Calculated properties

1. Bi2InO4F (C2/m): r2SCAN shifted to the HSE06 gap photon energy at which the direct absorption coefficient reaches 1 μm⁻¹ 3.77 eV, calculated energy difference ΔE (absorption onset minus band gap) 0.37 eV, photon energy at which the direct absorption coefficient reaches 10 μm⁻¹ 4.41 eV, coefficient of direct absorption for 589 nm light 0.00 per μm, ideal PCE at 0.5 μm absorber thickness (direct transitions only) 0.8 %
2. NaSr2IO6 (P21/c): r2SCAN shifted to the HSE06 gap photon energy at which the direct absorption coefficient reaches 1 μm⁻¹ 5.19 eV, calculated energy difference ΔE (absorption onset minus band gap) 0.46 eV, photon energy at which the direct absorption coefficient reaches 10 μm⁻¹ 5.77 eV, coefficient of direct absorption for 589 nm light 0.00 per μm, ideal PCE at 0.5 μm absorber thickness (direct transitions only) 0.0 %